Computed values

## Al2AuMn (space group P4/mmm)
r2SCAN meta-GGA results
energy above hull (E_hull): 118 meV atom⁻¹
E_coh per atom: 3.76 eV per atom
total density of states (TDOS) at EF: 0.31 per eV per atom
γ_band: 2.96 mJ/(mol K²)
mass density: 8.51 g/cm³
formation energy per atom including spin-orbit coupling: -0.311 eV per atom

## Bi4SnIn2Ba2 (space group C2/m)
r2SCAN+rVV10 results
energy above hull (E_hull): 43 meV atom⁻¹
E_coh per atom: 3.13 eV per atom
total density of states (TDOS) at EF: 0.41 per eV per atom
γ_band: 8.64 mJ/(mol K²)
mass density: 7.87 g/cm³
formation energy per atom including spin-orbit coupling: -0.522 eV per atom

## GaCu4Th2Si3 (space group P-4m2)
r2SCAN meta-GGA results
energy above hull (E_hull): 0.0 meV atom⁻¹
E_coh per atom: 5.00 eV per atom
total density of states (TDOS) at EF: 0.26 per eV per atom
γ_band: 6.1 mJ/(mol K²)
mass density: 8.64 g/cm³
formation energy per atom including spin-orbit coupling: -0.573 eV per atom

## In2Ba13 (space group P-1)
r2SCAN meta-GGA results
energy above hull (E_hull): 27 meV atom⁻¹
E_coh per atom: 2.25 eV per atom
total density of states (TDOS) at EF: 0.78 per eV per atom
γ_band: 27.6 mJ/(mol K²)
mass density: 3.85 g/cm³

## Ni3MgP2 (space group C2/m)
r2SCAN meta-GGA results
energy above hull (E_hull): 0.0 meV atom⁻¹
E_coh per atom: 4.35 eV per atom
total density of states (TDOS) at EF: 0.43 per eV per atom
γ_band: 6.06 mJ/(mol K²)
mass density: 5.83 g/cm³

## SrPd4Pt (space group Cmmm)
r2SCAN meta-GGA results
energy above hull (E_hull): 1 meV atom⁻¹
E_coh per atom: 4.42 eV per atom
total density of states (TDOS) at EF: 0.84 per eV per atom
γ_band: 11.94 mJ/(mol K²)
mass density: 10.57 g/cm³
formation energy per atom including spin-orbit coupling: -0.437 eV per atom

## PuRbI6 (space group C2/m)
r2SCAN+rVV10 results
energy above hull (E_hull): 122 meV atom⁻¹
E_coh per atom: 2.69 eV per atom
total density of states (TDOS) at EF: 0.31 per eV per atom
γ_band: 5.84 mJ/(mol K²)
mass density: 5.06 g/cm³
formation energy per atom including spin-orbit coupling: -1.049 eV per atom

## Al5Au6Mg (space group Cmmm)
r2SCAN meta-GGA results
energy above hull (E_hull): 125 meV atom⁻¹
E_coh per atom: 3.68 eV per atom
total density of states (TDOS) at EF: 0.25 per eV per atom
γ_band: 7.2 mJ/(mol K²)
mass density: 11.4 g/cm³
formation energy per atom including spin-orbit coupling: -0.348 eV per atom

## Chevrel-phase Mo6BiSe8
r2SCAN meta-GGA results
energy above hull (E_hull): 50 meV atom⁻¹
E_coh per atom: 4.30 eV per atom
total density of states (TDOS) at EF: 0.47 per eV per atom
γ_band: 16.7 mJ/(mol K²)
mass density: 7.42 g/cm³
formation energy per atom including spin-orbit coupling: -0.541 eV per atom

## Ga2CuMgLa (space group I-4m2)
r2SCAN meta-GGA results
energy above hull (E_hull): 78 meV atom⁻¹
E_coh per atom: 3.50 eV per atom
total density of states (TDOS) at EF: 0.42 per eV per atom
γ_band: 4.90 mJ/(mol K²)
mass density: 5.95 g/cm³

## Al2MnNb (space group P4/mmm)
r2SCAN meta-GGA results
energy above hull (E_hull): 11 meV atom⁻¹
E_coh per atom: 4.56 eV per atom
total density of states (TDOS) at EF: 0.27 per eV per atom
γ_band: 2.56 mJ/(mol K²)
mass density: 5.37 g/cm³

## ZnAu3Ca3 (space group C2/m)
r2SCAN meta-GGA results
energy above hull (E_hull): 22 meV atom⁻¹
E_coh per atom: 3.32 eV per atom
total density of states (TDOS) at EF: 0.48 per eV per atom
γ_band: 7.91 mJ/(mol K²)
mass density: 7.74 g/cm³
formation energy per atom including spin-orbit coupling: -0.759 eV per atom

## In3Pd2La3 (space group P-62m)
r2SCAN meta-GGA results
energy above hull (E_hull): 50 meV atom⁻¹
E_coh per atom: 4.18 eV per atom
total density of states (TDOS) at EF: 0.71 per eV per atom
γ_band: 13.44 mJ/(mol K²)
mass density: 7.61 g/cm³

## tetragonal Pt2Si
r2SCAN meta-GGA results
energy above hull (E_hull): 0.0 meV atom⁻¹
E_coh per atom: 6.11 eV per atom
total density of states (TDOS) at EF: 0.23 per eV per atom
γ_band: 1.65 mJ/(mol K²)
mass density: 14.99 g/cm³
formation energy per atom including spin-orbit coupling: -0.733 eV per atom
measured: density = 16.268 g/cm³ (X-ray), formation enthalpy = -213 kJ/mol, or -0.737 eV/atom (298 K)

## quaternary Heusler MnCoNiSn (space group F-43m)
r2SCAN meta-GGA results
energy above hull (E_hull): 0.0 meV atom⁻¹
E_coh per atom: 4.18 eV per atom
total density of states (TDOS) at EF: 0.22 per eV per atom
γ_band: 2.12 mJ/(mol K²)
mass density: 8.79 g/cm³
formation energy per atom including spin-orbit coupling: -0.215 eV per atom

## La8As3P4 (space group C2/m)
r2SCAN+rVV10 results
energy above hull (E_hull): 20 meV atom⁻¹
E_coh per atom: 5.51 eV per atom
total density of states (TDOS) at EF: 0.39 per eV per atom
γ_band: 14.0 mJ/(mol K²)
mass density: 5.42 g/cm³

## Ni13Er4C4 (space group Cmmm)
r2SCAN meta-GGA results
energy above hull (E_hull): 0.0 meV atom⁻¹
total density of states (TDOS) at EF: 0.47 per eV per atom
γ_band: 23.3 mJ/(mol K²)
mass density: 9.40 g/cm³

## Pd3S (space group Cmcm)
r2SCAN meta-GGA results
energy above hull (E_hull): 0.0 meV atom⁻¹
E_coh per atom: 4.08 eV per atom
total density of states (TDOS) at EF: 0.25 per eV per atom
γ_band: 2.32 mJ/(mol K²)
mass density: 9.24 g/cm³
measured: Pd3S (Ama2): density = 9.58 g/cm³ (single crystal)

## Sn3Ni7Y2 (space group Cmce)
r2SCAN meta-GGA results
energy above hull (E_hull): 11 meV atom⁻¹
E_coh per atom: 4.62 eV per atom
total density of states (TDOS) at EF: 0.78 per eV per atom
γ_band: 22.0 mJ/(mol K²)
mass density: 8.27 g/cm³
formation energy per atom including spin-orbit coupling: -0.400 eV per atom

## Sc3Au2In2 (space group Cmmm)
r2SCAN meta-GGA results
energy above hull (E_hull): 87 meV atom⁻¹
E_coh per atom: 4.06 eV per atom
total density of states (TDOS) at EF: 0.52 per eV per atom
γ_band: 8.68 mJ/(mol K²)
mass density: 8.58 g/cm³
formation energy per atom including spin-orbit coupling: -0.693 eV per atom

## Bi2Sr4N (space group Cmmm)
r2SCAN+rVV10 results
energy above hull (E_hull): 104 meV atom⁻¹
E_coh per atom: 3.51 eV per atom
total density of states (TDOS) at EF: 0.54 per eV per atom
γ_band: 8.89 mJ/(mol K²)
mass density: 6.09 g/cm³
formation energy per atom including spin-orbit coupling: -0.992 eV per atom

## Er (space group P63/mmc)
r2SCAN meta-GGA results
energy above hull (E_hull): 0.0 meV atom⁻¹
total density of states (TDOS) at EF: 0.85 per eV per atom
γ_band: 2.01 mJ/(mol K²)
mass density: 8.92 g/cm³
total moment (4f moments not included): 0.59 μB per formula unit
measured: Sommerfeld coefficient = 8.7 mJ/(mol K²), density = 9.05 g/cm³ (298 K, from structural data)

## Pt4Fe3Ta2 (space group C2/m)
r2SCAN meta-GGA results
energy above hull (E_hull): 68 meV atom⁻¹
E_coh per atom: 6.32 eV per atom
total density of states (TDOS) at EF: 0.52 per eV per atom
γ_band: 11.16 mJ/(mol K²)
mass density: 16.44 g/cm³
formation energy per atom including spin-orbit coupling: -0.472 eV per atom

## AlFe8NbTa2 (space group P3m1)
r2SCAN meta-GGA results
energy above hull (E_hull): 41 meV atom⁻¹
E_coh per atom: 5.36 eV per atom
total density of states (TDOS) at EF: 0.67 per eV per atom
γ_band: 19.0 mJ/(mol K²)
mass density: 9.70 g/cm³
formation energy per atom including spin-orbit coupling: -0.093 eV per atom

## MnWB (space group C2/m)
r2SCAN meta-GGA results
energy above hull (E_hull): 124 meV atom⁻¹
E_coh per atom: 6.03 eV per atom
total density of states (TDOS) at EF: 0.30 per eV per atom
γ_band: 2.13 mJ/(mol K²)
mass density: 12.42 g/cm³
formation energy per atom including spin-orbit coupling: -0.223 eV per atom

## ScTa2Ga4 (space group I4/mmm)
r2SCAN meta-GGA results
energy above hull (E_hull): 38 meV atom⁻¹
E_coh per atom: 4.89 eV per atom
total density of states (TDOS) at EF: 0.34 per eV per atom
γ_band: 5.60 mJ/(mol K²)
mass density: 9.51 g/cm³
formation energy per atom including spin-orbit coupling: -0.422 eV per atom

## Zn6IrNiSr2 (space group R-3m)
r2SCAN meta-GGA results
energy above hull (E_hull): 5 meV atom⁻¹
E_coh per atom: 2.73 eV per atom
total density of states (TDOS) at EF: 0.40 per eV per atom
γ_band: 9.3 mJ/(mol K²)
mass density: 6.72 g/cm³
formation energy per atom including spin-orbit coupling: -0.313 eV per atom

## Ta2Ni9Sn (space group P4/mmm)
r2SCAN meta-GGA results
energy above hull (E_hull): 43 meV atom⁻¹
E_coh per atom: 5.32 eV per atom
total density of states (TDOS) at EF: 0.44 per eV per atom
γ_band: 12.6 mJ/(mol K²)
mass density: 11.4 g/cm³
formation energy per atom including spin-orbit coupling: -0.237 eV per atom

## ScMg2Zn (space group Cmcm)
r2SCAN meta-GGA results
energy above hull (E_hull): 59 meV atom⁻¹
E_coh per atom: 2.38 eV per atom
total density of states (TDOS) at EF: 0.56 per eV per atom
γ_band: 5.24 mJ/(mol K²)
mass density: 3.32 g/cm³

## Sc3Ru2Al (space group P4/mmm)
r2SCAN meta-GGA results
energy above hull (E_hull): 3 meV atom⁻¹
E_coh per atom: 5.33 eV per atom
total density of states (TDOS) at EF: 0.47 per eV per atom
γ_band: 6.72 mJ/(mol K²)
mass density: 5.79 g/cm³

## ZnCu2Mg6 (space group Immm)
r2SCAN meta-GGA results
energy above hull (E_hull): 36 meV atom⁻¹
E_coh per atom: 2.23 eV per atom
total density of states (TDOS) at EF: 0.34 per eV per atom
γ_band: 7.11 mJ/(mol K²)
mass density: 3.36 g/cm³

## NbHfSb (space group Pnma)
r2SCAN meta-GGA results
energy above hull (E_hull): 0.0 meV atom⁻¹
E_coh per atom: 5.60 eV per atom
total density of states (TDOS) at EF: 0.45 per eV per atom
γ_band: 3.18 mJ/(mol K²)
mass density: 10.59 g/cm³
formation energy per atom including spin-orbit coupling: -0.488 eV per atom